Simulation summary

| Formula | Space group | Functional | Calculated optical gap by G0W0 and the Bethe-Salpeter equation [eV] | Energy of the lowest direct exciton by G0W0 and the Bethe-Salpeter equation [eV] | Calculated binding energy of the exciton that the optical gap counts [eV] |
|---|---|---|---|---|---|
| Cs2NaInBr6 | Fm-3m, #225 | G0W0 with the Bethe-Salpeter equation (from r2SCAN) | 3.81 | 3.81 | 0.68 |